DFT results

Task: estimate the r²SCAN result for UPdPt6 in #123.
Answer: unit cell volume 131.1 Å³ and number of formula units Z 1

Q: What does HSE12s give for Sc3CoAl3Ge2 in #189?
A: The unit cell volume is 150.6 Å³ and the number of formula units Z is 1.

Task: estimate the r2SCAN+rVV10 result for rock-salt ScN in Fm-3m.
Answer: unit cell volume 90.48 Å³ and number of atoms in the cell 8

Q: What does r2SCAN+D3(BJ)-ATM give for Sr2YAgF8 in #139?
A: The unit cell volume (Z = 2) is 362.0 Å³.

Task: estimate the LDA result for Cu2SnBr6 in #148.
Answer: unit cell volume (hexagonal axes, Z = 3) 689.0 Å³ and volume per atom 25.52 Å³

Task: estimate the SevenNet-l3i5 (machine-learned potential) result for TiSiO4 in Cmmm.
Answer: unit cell volume (12 atoms) 112.0 Å³

Q: What does r2SCAN+rVV10 give for KF·2H2O in #26?
A: The unit cell volume (Z = 2) is 178.9 Å³.

Task: estimate the r²SCAN result for ZrGe2SiO8 in #65.
Answer: unit cell volume 235.2 Å³, number of formula units Z 2 and volume per atom 9.802 Å³

Task: estimate the MACE-MPA-0 (machine-learned potential) result for MgGe2 in #166.
Answer: unit cell volume (hexagonal axes, Z = 3) 190.2 Å³

Q: What does PET-OMat-S (machine-learned potential) give for PtNiGeSi in Pmm2?
A: The unit cell volume (Z = 1) is 56.77 Å³ and the volume per atom is 14.19 Å³.

Q: What does r²SCAN give for ScAlNAs in #160?
A: The unit cell volume (hexagonal axes, Z = 6) is 430.7 Å³.

Q: What does HSE06 give for K3SeH in Pm-3m?
A: The unit cell volume (Z = 1) is 138.1 Å³.

Q: What does r²SCAN give for Th3O5Br2 in C2/m?
A: The unit cell volume (Z = 2) is 448.4 Å³.

Q: What does PBE give for Ga3AlAs4 in P3m1?
A: The unit cell volume (8 atoms) is 189.6 Å³.

Q: What does BEEF-vdW give for Ti3Pt5 in #123?
A: The unit cell volume (8 atoms) is 128.6 Å³.

Q: What does PBEsol give for hcp Pt in P63/mmc?
A: The unit cell volume (2 atoms) is 30.23 Å³ and the volume per atom is 15.11 Å³.